Computed values

r2SCAN gives Cu3Ag (Pmmn) a hull distance of 88 meV per atom, a cohesive energy of 3.55 eV atom⁻¹, a D(EF) of 0.28 per eV per atom, a γ_band of 2.60 mJ/(mol K²) and a ρ_calc of 9.56 g/cc.
r2SCAN gives Ba10Y5Cu15O34 (P-1) a hull distance of 10 meV per atom, a cohesive energy of 5.13 eV atom⁻¹, a D(EF) of 0.13 per eV per atom, a γ_band of 20.5 mJ/(mol K²) and a ρ_calc of 6.34 g/cc.
r2SCAN predicts that ScMg3Ag (C2/m) has a hull distance of 91 meV per atom, a cohesive energy of 2.44 eV atom⁻¹, a D(EF) of 0.63 per eV per atom, a γ_band of 7.40 mJ/(mol K²) and a ρ_calc of 3.52 g/cc.
r2SCAN, quasi-harmonic to first order, at constant pressure, with the electrons' part, if any predicts that CaRh2O4 (Pnma) has a r2SCAN isobaric heat capacity at 300 K of 133.0 J/(mol K).
r2SCAN+rVV10 gives CuV4Te8 (F-43m) a hull distance of 49 meV per atom, a cohesive energy of 3.83 eV atom⁻¹, a D(EF) of 0.28 per eV per atom, a γ_band of 8.5 mJ/(mol K²), a ρ_calc of 6.59 g/cc and a heat of formation with spin-orbit effects included of -0.452 eV atom⁻¹.
r2SCAN predicts that KAu5 (P6/mmm) has a hull distance of 0.0 meV per atom, a cohesive energy of 3.24 eV atom⁻¹, a D(EF) of 0.22 per eV per atom, a γ_band of 3.12 mJ/(mol K²), a ρ_calc of 13.25 g/cc and a heat of formation with spin-orbit effects included of -0.244 eV atom⁻¹.
r2SCAN gives CrMnP2 (P21/m) a hull distance of 16 meV per atom, a cohesive energy of 3.92 eV atom⁻¹, a D(EF) of 0.43 per eV per atom, a γ_band of 4.00 mJ/(mol K²) and a ρ_calc of 4.88 g/cc.
r2SCAN+rVV10 predicts that TlSbO2 (C2/c) has a S_vib at 50 K of 26.8 J/(mol K), a S_vib at 100 K of 55.6 J/(mol K), a S_vib at 200 K of 98.8 J/(mol K), a S_vib at 298 K of 130.8 J/(mol K), a S_vib at 600 K of 194.4 J/(mol K) and a S_vib at 1000 K of 244.0 J/(mol K).
r2SCAN predicts that ScRuGa5 (P4/mmm) has a hull distance of 14 meV per atom, a cohesive energy of 3.98 eV atom⁻¹, a D(EF) of 0.33 per eV per atom, a γ_band of 5.53 mJ/(mol K²) and a ρ_calc of 6.96 g/cc.
r2SCAN gives V2RuGe (P21/m) a hull distance of 84 meV per atom, a cohesive energy of 5.25 eV atom⁻¹, a D(EF) of 0.67 per eV per atom, a γ_band of 6.36 mJ/(mol K²) and a ρ_calc of 8.60 g/cc.
r2SCAN+rVV10 predicts that Rb4Sc3USe8 (R-3m) has a hull distance of 17 meV per atom, a cohesive energy of 4.51 eV atom⁻¹, a D(EF) of 0.07 per eV per atom, a γ_band of 2.7 mJ/(mol K²), a ρ_calc of 4.93 g/cc and a heat of formation with spin-orbit effects included of -1.783 eV atom⁻¹.
r2SCAN predicts that LiPtTeO6 (P-31c) has a hull distance of 71 meV per atom, a cohesive energy of 3.97 eV atom⁻¹, a D(EF) of 0.40 per eV per atom, a γ_band of 8.46 mJ/(mol K²), a ρ_calc of 6.79 g/cc and a heat of formation with spin-orbit effects included of -1.019 eV atom⁻¹.
PBEsol+DMFT predicts that Nb2PbC (P63/mmc) has a coefficient of the T-linear term in the electronic heat capacity of 4.064 mJ/(mol K²).
r2SCAN gives V6IrAl (Pm-3) a hull distance of 30 meV per atom, a cohesive energy of 5.23 eV atom⁻¹, a D(EF) of 0.86 per eV per atom, a γ_band of 16.24 mJ/(mol K²), a ρ_calc of 8.08 g/cc and a heat of formation with spin-orbit effects included of -0.396 eV atom⁻¹.
r2SCAN gives CaFeAsF (P4/nmm) a heat capacity at constant volume (50 K) of 19.2 J/(mol K), a heat capacity at constant volume (100 K) of 52.8 J/(mol K), a heat capacity at constant volume (200 K) of 82.8 J/(mol K), a heat capacity at constant volume (298 K) of 91.2 J/(mol K), a heat capacity at constant volume (600 K) of 97.6 J/(mol K) and a heat capacity at constant volume (1000 K) of 98.8 J/(mol K).
r2SCAN+rVV10 predicts that HgCd2SeS2 (Cmc21) has a S_vib at 50 K of 55.8 J/(mol K), a S_vib at 100 K of 111.6 J/(mol K), a S_vib at 200 K of 193.2 J/(mol K), a S_vib at 298 K of 247.8 J/(mol K), a S_vib at 600 K of 349.2 J/(mol K) and a S_vib at 1000 K of 425.4 J/(mol K).
r2SCAN predicts that Zr3Ru (Cmcm) has a hull distance of 78 meV per atom, a cohesive energy of 6.12 eV atom⁻¹, a D(EF) of 1.15 per eV per atom, a γ_band of 10.80 mJ/(mol K²) and a ρ_calc of 7.41 g/cc.
a learned potential, harmonic, at constant volume, without any electrons' part, on a structure that the potential relaxed and DFT didn't gives B4CN2 (Imma) a MLIP harmonic CV(298 K) of 66.5 J/(mol K).
r2SCAN predicts that EuRhIn2 (Cmcm) has a hull distance of 0.0 meV per atom, a cohesive energy of 3.76 eV atom⁻¹, a D(EF) of 0.71 per eV per atom, a γ_band of 6.68 mJ/(mol K²) and a ρ_calc of 8.80 g/cc.
PET-OMAD-S (machine-learned potential) gives BaSrAg2P2 (P-3m1) a 298.15 K entropy of 235.80 J/(mol K).
r2SCAN gives CeMgPt (P-62m) a hull distance of 0.0 meV per atom, a cohesive energy of 4.70 eV atom⁻¹, a D(EF) of 1.15 per eV per atom, a γ_band of 8.16 mJ/(mol K²), a ρ_calc of 8.75 g/cc and a heat of formation with spin-orbit effects included of -0.896 eV atom⁻¹.
r2SCAN gives V3CrAl (C2/m) a hull distance of 130 meV per atom, a cohesive energy of 4.31 eV atom⁻¹, a D(EF) of 1.00 per eV per atom, a γ_band of 11.85 mJ/(mol K²) and a ρ_calc of 5.61 g/cc.
r2SCAN predicts that non-crystalline Mo0.42Cu0.36Al0.22 (remark: a learned potential made the glass; the alloy has partly unmixed) has a total DOS at the Fermi level of 0.51 per eV per atom and a bare electronic specific heat coefficient of 1.4 ×10⁻⁴ k_B/K per atom.
r2SCAN gives Y2Pd9Cu (P4/mmm) a hull distance of 32 meV per atom, a cohesive energy of 4.67 eV atom⁻¹, a D(EF) of 0.90 per eV per atom, a γ_band of 25.6 mJ/(mol K²) and a ρ_calc of 10.23 g/cc.
r2SCAN gives CeNiP (P63/mmc) a hull distance of 7 meV per atom, a cohesive energy of 5.27 eV atom⁻¹, a D(EF) of 0.74 per eV per atom, a γ_band of 5.25 mJ/(mol K²) and a ρ_calc of 7.08 g/cc.
r2SCAN+U predicts that WMoO4 (Cmmm) has a heat capacity at constant volume (50 K) of 12.6 J/(mol K), a heat capacity at constant volume (100 K) of 40.2 J/(mol K), a heat capacity at constant volume (200 K) of 85.8 J/(mol K), a heat capacity at constant volume (298 K) of 111.0 J/(mol K), a heat capacity at constant volume (600 K) of 137.4 J/(mol K) and a heat capacity at constant volume (1000 K) of 145.2 J/(mol K).
r2SCAN predicts that LuCu2Si2 (I4/mmm) has a S_vib at 50 K of 13.0 J/(mol K), a S_vib at 100 K of 46.0 J/(mol K), a S_vib at 200 K of 104.0 J/(mol K), a S_vib at 298 K of 146.5 J/(mol K), a S_vib at 600 K of 229.0 J/(mol K) and a S_vib at 1000 K of 291.5 J/(mol K).
r2SCAN+U predicts that Li4V2(HPO4)3(PO4) (P1) has a hull distance of 23 meV per atom, a D(EF) of 0.30 per eV per atom, a γ_band of 20.9 mJ/(mol K²) and a ρ_calc of 2.90 g/cc.
r2SCAN predicts that tetragonal double perovskite Ba2YTaO6 has a S_vib at 50 K of 26 J/(mol K), a S_vib at 100 K of 84 J/(mol K), a S_vib at 200 K of 185 J/(mol K), a S_vib at 298 K of 262 J/(mol K), a S_vib at 600 K of 419 J/(mol K) and a S_vib at 1000 K of 543 J/(mol K).
r2SCAN gives La2Zn2Ga (Cmmm) a hull distance of 61 meV per atom, a cohesive energy of 3.18 eV atom⁻¹, a D(EF) of 0.89 per eV per atom, a γ_band of 10.50 mJ/(mol K²) and a ρ_calc of 6.61 g/cc.
PBEsol+DMFT predicts that Ta2W3Ti2 (R-3m) has a coefficient of the T-linear term in the electronic heat capacity of 22.519 mJ/(mol K²).
r2SCAN+rVV10 gives La5GeSe4 (I4/m) a hull distance of 1 meV per atom, a cohesive energy of 5.68 eV atom⁻¹, a D(EF) of 0.46 per eV per atom, a γ_band of 10.8 mJ/(mol K²) and a ρ_calc of 6.27 g/cc.